DFT results

r²SCAN run on CoHf2 [I4/mcm] finished: bulk modulus B_0 = 131 GPa
GGA-PBEsol run on As4Li2Mg2Sr3 [P-3m1] finished: electron effective mass = 0.37 m_e
r2SCAN+SOC run on O3W [P212121], holes finished: thermoelectric power at 600 K and a carrier density of 1e+18 cm⁻³ = 800 uV/K, thermoelectric power at 600 K and a carrier density of 1e+19 cm⁻³ = 602 uV/K, thermoelectric power at 600 K and a carrier density of 1e+20 cm⁻³ = 404 uV/K, thermoelectric power at 600 K and a carrier density of 1e+21 cm⁻³ = 215 uV/K
r²SCAN run on Mg3Ag2Zn4 [C2/m] finished: average Mg Bader charge = 1.52 e, average Ag Bader charge = -1.18 e, average Zn Bader charge = -0.55 e
r2SCAN+rVV10 run on cubic perovskite Cl3RbSr finished: electric field gradient (EFG) V_zz at rubidium nuclei = 0.00 ×10²¹ V/m², electric field gradient (EFG) V_zz at strontium nuclei = 0.00 ×10²¹ V/m², electric field gradient (EFG) V_zz at chlorine nuclei = 0.71 ×10²¹ V/m², Cl quadrupolar asymmetry parameter η_Q = 0.00, unsigned quadrupole coupling constant (QCC) of Cl = 1.41 MHz, max. NQR freq. (Cl) = 0.703 MHz
PET-OMat-S (machine-learned potential) run on Ba3F2Sn [Cmcm], under an applied pressure of 1 GPa finished: cell volume per atom = 33.0 A^3/atom
r2SCAN+rVV10 shifted to the HSE06 gap run on FrCuCl3 [C2/c] finished: computed absorption edge offset above E_g = 0.01 eV, E_onset (direct absorption, α = 10/μm) = 2.94 eV, 589 nm absorption coefficient due to k-conserving transitions = 0.00 per μm, η_max of an ideal 0.5 μm thick solar cell (direct transitions only) = 7.5 %
rVV10 run on BrFSn [P21/m] finished: VRH shear modulus G = 7.42 GPa, E_VRH = 19.88 GPa, Voigt-Reuss-Hill Poisson ratio ν_VRH = 0.339
r2SCAN+SOC run on AgCuIn2S4 [I-42m], conduction-band electrons (remark: The undoped crystal's own electrons and holes change the coefficient by 10 μV/K or more up to 10¹⁸ per cm³ at 600 K and up to 10¹⁹ at 900 K, and the second set's often at heavier doping and lower temperature too. Those values hang on the gap, and on giving electrons and holes the same relaxation time. r2SCAN usually makes a gap too narrow. HSE06 gives these bands a gap of 1.09 eV) finished: thermoelectric power at 600 K and a carrier density of 1e+18 cm⁻³ = -213 uV/K, thermoelectric power at 600 K and a carrier density of 1e+19 cm⁻³ = -135 uV/K, thermoelectric power at 600 K and a carrier density of 1e+20 cm⁻³ = -52 uV/K
r²SCAN run on Bi2CaO5 [Cmcm] finished: number of 6s electrons per bismuth atom in filled states = 1.4, band center ε_6s − E_F of occupied Bi states = -9.15 eV, number of 6p electrons per bismuth atom in filled states = 1.2, band center ε_6p − E_F of occupied Bi states = -4.79 eV, number of 2p electrons per oxygen atom in filled states = 5.0, band center ε_2p − E_F of occupied O states = -3.23 eV
r2SCAN0 run on Ca5Hg6O11 [Cmcm] (remark: without LO-TO splitting) finished: highest-frequency Γ mode without LO–TO splitting = 777 cm⁻¹
r2SCAN+U run on NiO4Se [Cmcm] finished: RMS atomic displacement (O, a axis, 298 K) = 0.089 Å, rms displacement u_rms of O along [010] at T = 298 K = 0.088 Å, O c-axis RMS displacement at 298 K = 0.087 Å
r²SCAN run on Ca2FeSn2 [C2/m] finished: C44 = 31.9 GPa, C55 = 37.5 GPa, C66 = 31.9 GPa, C15 = 0.9 GPa, C25 = 4.4 GPa, C35 = -0.5 GPa
r²SCAN run on B2Ru3Tm [P6/mmm] finished: Drude plasma energy ħΩ_p = 4.48 eV, Fermi velocity v_F (rms) = 4.13 ×10⁵ m/s, ρλ = 11.3 ×10⁻¹⁶ Ω m², smallest principal plasma frequency = 3.87 eV, max. plasma freq. = 5.50 eV, resistivity–mean free path product along the best axis = 8.64 ×10⁻¹⁶ Ω m²
r²SCAN run on Mn2B [I4/mcm], +3% uniaxial strain along [100] finished: DOS near E_F (about ±0.2 eV) = 0.765 states/eV per atom, strain energy = 9.632 meV per atom, uniaxial stress (tension positive) = 12.00 GPa
PET-OMat-S (machine-learned potential) run on CoHf4Ru3 [Pmmm] finished: bulk modulus B_0 = 184 GPa
r²SCAN run on Cu2Mg3Sr2 [C2/m] finished: bulk modulus B_0 = 35 GPa
GGA-PBEsol run on K2CsNbO4 [I-4] finished: electron effective mass = 0.58 m_e
vdW-DF-cx run on CuIrZnZr [I-4m2], with the lattice vectors of ZrIrPtZn finished: DOS near E_F (about ±0.2 eV) = 0.597 states/eV per atom, mean Fermi velocity ⟨v_F⟩ = 3.110 10⁵ m/s
r²SCAN run on GeSi3 [I-42d], +3% uniaxial strain along [100], other dimensions held finished: lowest q = 0 optical phonon frequency ν_opt (minus sign if imaginary) = 126.1 cm⁻¹
r2SCAN+rVV10 run on La2NiZn [P21/m], (20-1) surface, no spin finished: E_surf = 0.93 J/m²
optPBE-vdW run on CaMg8 [I4/mmm], Cd_{Mg} center (next to 1 Ca and 11 Mg), 1 out of 24 finished: DOS near E_F (about ±0.4 eV) = 0.488 states/eV per atom
HSE run on Ag2CaGeS4 [I-42m] finished: computed direct band gap = 1.64 eV, computed band gap with SOC = 1.03 eV
HSE06+D3(BJ) run on ReS6V2 [Cm], +0.75% uniaxial deformation along [010] finished: DOS near E_F (about ±0.2 eV) = 0.319 states/eV per atom